Calculated properties

With optPBE-vdW, we obtain for SO3 [P21/c, no. 14] a volume of the unit cell of 214.7 Å³ and a number of atoms in the cell of 16.
Calculations on GeC [P-6m2, no. 187] with rev-vdW-DF2 yield a volume of the unit cell of 22.55 Å³ and a number of formula units Z of 1.
Calculations on C5H11ClN4O [P21, no. 4] with r2SCAN+rVV10 yield a volume of the unit cell of 385.4 Å³, a number of formula units Z of 2 and a volume per atom of 8.760 Å³.
With r²SCAN, we obtain for ZrSe2S [P21/m] a volume of the unit cell of 191.3 Å³ and a number of atoms in the cell of 8.
Calculations on Nb9Pt4Ge [I4/mcm, no. 140] with r²SCAN yield a volume of the unit cell of 949.2 Å³, a number of formula units Z of 4 and a volume per atom of 16.95 Å³.
Calculations on Li2MgSn6B16N16Se14 [P3] with r2SCAN+rVV10 yield a volume of the unit cell of 885.5 Å³ and a number of atoms in the cell of 55.
Calculations on Ag4CTe6O [P-62m, no. 189] with GGA-PBE yield a volume of the unit cell (Z = 1) of 298.5 Å³ and a volume per atom of 24.88 Å³.
With PET-OMAD-S (machine-learned potential), we obtain for Li3MgGa4 [P-4m2, no. 115] a volume of the unit cell (Z = 1) of 129.6 Å³.
With MACE-MPA-0 (machine-learned potential), we obtain for ScGaAl2O6 [R3] a volume of the unit cell (hexagonal axes, Z = 3) of 291.4 Å³ and a volume per atom of 9.713 Å³.
With GGA-PBE, we obtain for Rb2LiBiCl6 [P4/mmm, no. 123] a volume of the unit cell (Z = 1) of 324.1 Å³ and a volume per atom of 32.41 Å³.
Calculations on Au [R-3m, no. 166] with optPBE-vdW yield a volume of the unit cell (hexagonal axes) of 164.5 Å³, a number of atoms in the cell of 9 and a volume per atom of 18.28 Å³.
Calculations on Mn8Ni3Zn5 [Pm-3m, no. 221] with r²SCAN yield a volume of the unit cell of 214.9 Å³, a number of atoms in the cell of 16 and a volume per atom of 13.43 Å³.
Calculations on ZrCrCu [P4/nmm, no. 129] with r²SCAN (remark: not the ground state; doubtful) yield a volume of the unit cell (6 atoms) of 91.41 Å³.
Calculations on YHfCu [P4/nmm, no. 129] with r2SCAN+D3(BJ) yield a volume of the unit cell of 130.9 Å³ and a number of atoms in the cell of 6.
Calculations on Ga7As6Sb [I-4m2, no. 119] with GGA-PBEsol yield a volume of the unit cell (28 atoms) of 657.5 Å³.
With r2SCAN+rVV10, we obtain for ordered AlTe0.25Se0.375S0.375 [P3m1, no. 156] a volume of the unit cell (16 atoms) of 403.2 Å³.